formula & symmetry & functional & result \\
\hline
triclinic KGaSiSeS$_{3}$ & P1 & SevenNet-l3i5 (machine-learned potential) & conventional cell volume (Z = 1) 197.4 Å³ \\
monoclinic Sn$_{3}$VMo$_{3}$SbO$_{16}$ & Pm & r2SCAN & unit cell volume (Z = 1) 413.8 Å³ \\
Au2HPS4 & P1 & PBEsol & volume of the conventional unit cell 173.7 Å³; number of atoms in the cell 8 \\
MgScAlSe4 & Imma & r2SCAN & cell volume (Z = 4) 651.8 Å³; volume per atom 23.28 Å³ \\
Mg3RuPd2InGe2 & Amm2 & HSE06 & unit cell volume 302.4 Å³; number of atoms in the cell 18 \\
tetragonal SrAu$_{9}$Zn$_{2}$ & I4$_{1}$/amd & r2SCAN & cell volume V 908.2 Å³; number of atoms in the cell 48 \\
LaIr2Zn4 & P42/mnm & r2SCAN & conventional cell volume (14 atoms) 240.7 Å³; volume per atom 17.19 Å³ \\
monoclinic C$_{3}$H$_{6}$N$_{2}$S & P2$_{1}$/c & rVV10 & volume of the conventional unit cell 891.9 Å³; number of formula units Z 8 \\
diamond cubic elemental tin & - & PET-OMAD-S (machine-learned potential) & unit-cell volume 278.3 Å³; number of atoms in the cell 8; volume per atom 34.79 Å³ \\
orthorhombic K$_{2}$NaAlP$_{2}$ & Ibam & r2SCAN & volume of the conventional unit cell 604.1 Å³; number of atoms in the cell 24 \\
γ-MoC & P-6m2 & LDA & unit cell volume (2 atoms) 20.05 Å³ \\
TiGe2O6 & Pbcn & HSE06 & unit cell volume 340.2 Å³; number of formula units Z 4 \\